{"formula": "Cd2SeTe(001) contacted by Tl", "xc": "r2SCAN with HSE06 band edges", "remark": "this method failed a lab check: a barrier's change between two contacts on one III–V crystal; this method failed a lab check: a barrier's change between two nitrides or other such compounds on Si or Ge", "Φ_Bp [eV]": 1.01}
{"formula": "film of Au3Cr on a-HfO2", "xc": "r2SCAN with HSE06 band edges", "remark": "a learned potential made the glass; doubtful", "Φ_Bp [eV]": 3.48}
{"formula": "GaN channel with an a-Si0.6Sr0.4O1.6 dielectric", "xc": "r2SCAN with hybrid band edges", "remark": "a learned potential made the glass", "hole injection barrier [eV]": 1.91}
{"formula": "film of crystalline PdRu on a-HfSiO4, with 4.5 interfacial O atoms per nm²", "xc": "r2SCAN with HSE06 band edges", "remark": "a learned potential made the glass; doubtful", "Φ_Bp [eV]": 3.122}
{"formula": "Nb3Al on amorphous ZrO2", "xc": "r2SCAN with HSE06 band edges", "remark": "a learned potential made the glass; doubtful", "Φ_Bp [eV]": 4.138}
{"formula": "film of crystalline TaN on a-Al2O3, with 4.5 interfacial O atoms per nm²", "xc": "r2SCAN with HSE06 band edges", "remark": "a learned potential made the glass; doubtful", "Φ_Bp [eV]": 2.826}
{"formula": "film of largely disordered CaPt on a-Al2O3", "xc": "r2SCAN with HSE06 band edges", "remark": "a learned potential made the glass; doubtful", "Φ_Bp [eV]": 4.973}
{"formula": "Cd2SeTe(001) contacted by Bi", "xc": "r2SCAN with HSE06 band edges", "remark": "this method failed a lab check: a barrier's change between two contacts on one III–V crystal; this method failed a lab check: a barrier's change between two nitrides or other such compounds on Si or Ge", "Φ_Bp [eV]": 0.69}
{"formula": "film of largely disordered LaZr on a-ZrO2", "xc": "r2SCAN with HSE06 band edges", "remark": "a learned potential made the glass; doubtful", "Φ_Bp [eV]": 4.409}
{"formula": "epitaxial SrHfO3 on Ge(001), with 0 added O atoms", "xc": "r2SCAN with HSE06 band edges", "remark": "this method failed its lab check", "hole injection barrier [eV]": 3.19, "E_c(insulator) − E_v(semiconductor) [eV]": 2.68}
{"formula": "film of crystalline Tl on a-ZrO2, with 2 interfacial O atoms per nm²", "xc": "r2SCAN with HSE06 band edges", "remark": "a learned potential made the glass; doubtful", "Φ_Bp [eV]": 3.213}
{"formula": "amorphous Si0.9Hf0.1O2 on GaN", "xc": "r2SCAN with hybrid band edges", "remark": "a learned potential made the glass", "hole injection barrier [eV]": 2.23}
{"formula": "crystalline HfZr on amorphous ZrO2 with 7 O/nm² between them", "xc": "r2SCAN with HSE06 band edges", "remark": "a learned potential made the glass; doubtful", "Φ_Bp [eV]": 4.299}
{"formula": "4H-SiC channel with an a-Hf0.9Si0.1O2 dielectric", "xc": "r2SCAN with hybrid band edges", "remark": "a learned potential made the glass", "hole injection barrier [eV]": 2.24}
{"formula": "film of largely disordered HfRu on a-ZrO2", "xc": "r2SCAN with HSE06 band edges", "remark": "a learned potential made the glass; doubtful", "Φ_Bp [eV]": 4.139}
{"formula": "Mn3Sr on amorphous HfO2", "xc": "r2SCAN with HSE06 band edges", "remark": "a learned potential made the glass; doubtful", "Φ_Bp [eV]": 4.62}